Computed values

Crystal & Symmetry & Functional & Result \\
\hline
CSi5 & P3m1 & PBE & cell volume V 101.9 Å³; number of atoms in the cell 6; volume per atom 16.98 Å³ \\
KCN & Pmmn & B3LYP & cell volume V (Z = 2) 142.3 Å³ \\
BaSrAu4O4 & I-4m2 & PBEsol & cell volume V 356.8 Å³; number of atoms in the cell 20; volume per atom 17.84 Å³ \\
OsRu$_{3}$B$_{8}$ & Amm2 & r2SCAN & cell volume V (24 atoms) 216.2 Å³; volume per atom 9.008 Å³ \\